1. GdCu4In (F-43m): r2SCAN meta-GGA volume of the unit cell 374.2 Å³, number of formula units Z 4
2. K2Cd(TeO3)2 (R-3m): r2SCAN meta-GGA conventional cell volume (hexagonal axes) 590.7 Å³, number of formula units Z 3, volume per atom 17.90 Å³
3. W2NiPt (P4/mmm): DFT (PBEsol) volume of the conventional unit cell 56.44 Å³, number of formula units Z 1
4. LaInTi2O6 (Fm-3m): HSE06 hybrid DFT unit-cell volume 480.4 Å³, number of formula units Z 4
5. Sn3WO6 (C2/c): r2SCAN+rVV10 unit cell volume (40 atoms) 648.4 Å³, volume per atom 16.21 Å³
6. Sr6Ca7 (R-3m): r2SCAN meta-GGA volume of the unit cell (hexagonal axes) 1973 Å³, number of formula units Z 3, volume per atom 50.58 Å³
7. NbVO4 (Cmcm): SevenNet-0 (machine-learned potential) unit cell volume 332.6 Å³, number of atoms in the cell 24, volume per atom 13.86 Å³
8. CrRh (P4/mmm): r2SCAN meta-GGA unit cell volume (Z = 1) 25.21 Å³
9. Mg3Ag8Ga5 (Pm-3m): r2SCAN meta-GGA cell volume V (Z = 1) 273.0 Å³, volume per atom 17.06 Å³
10. In3PAs2 (Imm2): DFT (PBEsol) volume of the conventional unit cell (12 atoms) 326.7 Å³
11. TaNb3Sn2O12 (P1): r2SCAN+D3(BJ) cell volume 231.5 Å³, number of formula units Z 1
12. W2AlGaS8 (Cm): DFT (PBEsol) unit cell volume (24 atoms) 431.7 Å³
13. Ag3Cu3Al (R3m): r2SCAN meta-GGA volume of the unit cell (hexagonal axes, 21 atoms) 307.2 Å³, volume per atom 14.63 Å³
14. In3BAs4 (Pmm2): DFT (PBEsol) volume of the unit cell 191.0 Å³, number of formula units Z 1
15. MgZnO2 (P3m1): PBEsol+D3 cell volume V 47.10 Å³, number of formula units Z 1, volume per atom 11.77 Å³
16. Ba4SnF10 (I4/m): HSE06 hybrid DFT unit cell volume 576.6 Å³, number of atoms in the cell 30
17. hcp Sc (P63/mmc): DFT (PBE) volume of the conventional unit cell 49.26 Å³, number of atoms in the cell 2
18. RhNiAl2 (P4/mmm): DFT (PBEsol) unit cell volume 49.90 Å³, number of atoms in the cell 4, volume per atom 12.48 Å³
19. AgCuSb (P4/nmm): DFT (PBEsol) volume of the conventional unit cell 109.4 Å³, number of formula units Z 2, volume per atom 18.23 Å³
20. Ti3Pt2Ga2 (C2/m): r2SCAN meta-GGA unit cell volume 439.9 Å³, number of formula units Z 4
21. monoclinic Ga2S3 (Cc): SevenNet-0 (machine-learned potential) volume of the conventional unit cell 451.1 Å³, number of atoms in the cell 20
22. Mo2RhAl9 (P312): DFT (PBEsol) cell volume V (12 atoms) 178.5 Å³, volume per atom 14.87 Å³
23. GeAs2STe3 (R3m): rVV10 unit cell volume (hexagonal axes, Z = 3) 579.0 Å³
24. Nb2WIrO8 (Cmm2): PET-OMat-S (machine-learned potential) volume of the conventional unit cell (Z = 2) 288.2 Å³